First-principles data

| Compound | Space group | System | Method | Remark | Result | measured |
|---|---|---|---|---|---|---|
| Fe3PtSb8 | P2/m | - | r2SCAN | - | enthalpy of formation -0.07 eV atom⁻¹ | - |
| La2Rh3ZnGe4 | P-4m2 | - | r2SCAN | - | imaginary part of the interband dielectric function at 0.5 eV 73; imaginary part of the interband dielectric function at 0.75 eV 44; imaginary part of the interband dielectric function at 1 eV 32; imaginary part of the interband dielectric function at 1.25 eV 28; imaginary part of the interband dielectric function at 1.5 eV 18; imaginary part of the interband dielectric function at 2 eV 12 | - |
| C14H20Cl2N2Na2O7S2 | C2 | - | r2SCAN and r2SCAN+rVV10 | - | largest component of the Pockels tensor 0.82 pm/V; (n³r)_max 3.61 pm/V; maximum electro-optic figure of merit n³r/ε (ε along the field) 1.01 pm/V | - |
| gadolinium aluminate perovskite | Pnma | - | r2SCAN | - | magnetic moment 0.00 μB per atom | - |
| AuBa2P | Fm-3m | - | r2SCAN+rVV10 | - | energy above the ground-state hull 33 meV/atom; E_coh 4.01 eV atom⁻¹; ρ 6.97 g/cm³; formation energy E_f calculated with spin–orbit coupling (SOC) -1.038 eV atom⁻¹ | - |
| PuBe13 (plutonium beryllide) | Fm-3c | - | r2SCAN | - | orbital-resolved DOS at EF for Pu 6d (eV⁻¹ per Pu atom) 0.45; orbital-resolved DOS at EF for Pu 5f (eV⁻¹ per Pu atom) 0.99 | - |
| Sr5Se4Te | I4/m | (100) surface, 19.9 Å film | PBEsol+D3(BJ) | doubtful: it includes the strain energy of another functional's geometry | surface energy σ 0.82 J m-2 | - |
| B3 beryllium sulfide | - | - | HSE06+D3 | - | calculated smallest direct gap 6.85 eV; ρ 2.47 g/cm³; ΔE vs. competing phases -1215 meV/atom | density 2.36 g/cm³ (ZnS type) |
| SrF4 | C2/m | - | r2SCAN shifted to the HSE06 gap | - | calculated absorption onset relative to the band gap 0.02 eV; optical absorption edge at 10 μm⁻¹ (direct transitions only) 3.79 eV; direct absorption coefficient at 589 nm 0.00 per μm; theoretical maximum power conversion efficiency of a 0.5 μm thick solar cell from direct absorption 0.3 % | - |
| Ti4ZnRh | P4/nmm | at 8 GPa | PBEsol | - | V/N 14.5 Å3/atom | - |
| AlGa2InP4 | P3m1 | - | PBEsol | without LO-TO splitting | ω_max(Γ) 441 cm-1 | - |
| AuErIn | P-62m | - | r2SCAN | - | real relative permittivity (n² − k²) at 633 nm -0.44; imaginary part of the dielectric function at 633 nm 20 | - |
| CuScSrTe3 | Cmcm | - | r2SCAN+rVV10 | - | calculated smallest direct gap 0.72 eV | - |
| O4TiV2 | Fd-3m | - | r2SCAN+U | - | √⟨u²⟩ per Cartesian component for Ti at 0 K 0.038 angstrom; √⟨u²⟩ per Cartesian component for V at 0 K 0.039 angstrom; √⟨u²⟩ per Cartesian component for O at 0 K 0.055 angstrom | - |
| MnS2Se4V2 | R3m | for T = 300 K | r2SCAN+rVV10 | - | cubic-to-harmonic force ratio in percent at classical thermal displacements 17; Γ_4ph as a percentage of Γ_total for heat-carrying phonons 5; off-diagonal contribution to lattice thermal conductivity in percent 0.00 | - |
| AuPt2Ti2 | P4/mbm | - | r2SCAN | - | Ti 3d PDOS per atom integrated over occupied states 2.9; DOS-weighted average of E − EF over occupied Ti 3d states -2.58 eV; Pt 5d PDOS per atom integrated over occupied states 8.9; DOS-weighted average of E − EF over occupied Pt 5d states -4.38 eV; Au 5d PDOS per atom integrated over occupied states 9.7; DOS-weighted average of E − EF over occupied Au 5d states -4.59 eV | - |